r²SCAN with HSE06 band edges predicts that Mg on Y's site in YAl3N4 (Cm) (remark: Its formation energy is below zero at every Fermi level, so either the crystal takes up this defect in bulk, or a competing phase that would limit it isn't listed) has a free-to-bound emission linewidth at 300 K (electron capture in charge state 0) of 0.54 eV.
r²SCAN+rVV10 with HSE06 band edges gives N incorporated on the Se sublattice in S1 Se1 Si1 (C2/m, monoclinic) (remark: further charges may be stable) a free-to-bound emission linewidth at 300 K (electron capture in charge state 0) of 0.52 eV.
r²SCAN+rVV10 with HSE06 band edges predicts that an O monovacancy in Bi1 N1 O4 (Pcca, orthorhombic) (Wyck. 4d, x/a = 0.25, y/b = 0, z/c = 0.01) (remark: further charges may be stable) has a photoluminescence linewidth at 300 K for recombination of a valence-band hole with the defect in charge state 0 of 0.53 eV.
DFT-HSE06 predicts that vanadium incorporated on the Hf sublattice in hafnium titanium oxide (HfTiO$_{4}$) (P$\bar{1}$, triclinic) (remark: further charges may be stable) has a photoluminescence linewidth at 300 K for recombination of a valence-band hole with the defect in charge state -1 of 0.69 eV.